Simulation summary

Q: What does DFT (r2SCAN) give for MnInAlS4 in I-4 (evaluated at temperature T = 600 K)?
A: The median free path (heat carriers) is 59 nm, the median speed (heat carriers) is 2.4 km/s and the median lifetime (heat carriers) is 23 ps.

Task: estimate the r2SCAN+rVV10 result for La5GaSe8 in I-4 (evaluated at temperature T = 300 K).
Answer: median free path (heat carriers) 4.0 nm, median speed (heat carriers) 1.7 km/s and median lifetime (heat carriers) 3.2 ps

Task: estimate the DFT (r2SCAN) result for fluoborite (Mg3(BO3)F3) (evaluated at temperature T = 300 K).
Answer: median free path (heat carriers) 24 nm, median speed (heat carriers) 3.9 km/s and median lifetime (heat carriers) 6.0 ps

Q: What does r2SCAN+U give for monoclinic LuNiO3 (evaluated at temperature T = 300 K)?
A: The median free path (heat carriers) is 48 nm, the median speed (heat carriers) is 2.7 km/s and the median lifetime (heat carriers) is 14 ps.